Computed values

Calculations on the lanthanum molybdenum oxide La₂MoO₆ (space group I4̄2m) with derived from HSE06, and from the study of self-trapping (r²SCAN, with the carrier's self-interaction removed), with any spin-orbit correction yield a calculated Eg (incl. any SOC shift) − small electron polaron level depth of 3.16 eV.